Within r2SCAN, CuBaBSe3 (space group C2/m, no. 12) is found to have a volume of the unit cell (24 atoms) of 602.0 Å³. AlGaIr2Zr2 (space group Amm2, no. 38) was studied in PET-OMAD-S (machine-learned potential), where its volume of the unit cell equals 199.2 Å³ and its number of formula units Z equals 2. Within r2SCAN, Zn5Au3La (space group P4/mmm, no. 123) is found to have a volume of the unit cell of 163.7 Å³ and a number of formula units Z of 1. B2 RhY was studied in PBE, where its volume of the unit cell (2 atoms) equals 40.48 Å³.